With optPBE-vdW, we obtain for Sn2SeS3 (space group R-3m) a unit cell volume (hexagonal axes, 36 atoms) of 912.1 Å³. Calculations on Hf2ZrS5Se (space group P3m1) with r2SCAN+D3(BJ) yield a unit cell volume of 205.4 Å³, a number of formula units Z of 1 and a volume per atom of 22.82 Å³.